First-principles data

rev-vdW-DF2 gives Zr4O4TeS3 in I4mm, tetragonal a unit cell volume (Z = 2) of 398.6 Å³.

r2SCAN predicts that InZn2Th2 in Cmmm, orthorhombic has a unit cell volume of 242.8 Å³, a number of formula units Z of 2 and a volume per atom of 24.28 Å³.